First-principles data

DFT (PBEsol) gives CoCr8 (I4/mmm, no. 139) (+3% biaxial strain in the (001) plane) a net spin moment of 0.27 μ_B/atom. DFT (r2SCAN) gives Mn3AsN (P-4m2, no. 115) a net spin moment of 0.00 μ_B/atom. hybrid DFT (HSE06) gives Fe2Zn3Ba4Si3O16 (P1, no. 1) (remark: the magnetic order is undecided) a net spin moment of 0.00 μ_B/atom. DFT (PBEsol) gives the (11-20) surface plane of GaCuMn (P-6m2, no. 187) (4.1 Å film) a net spin moment of 1.12 μ_B/atom.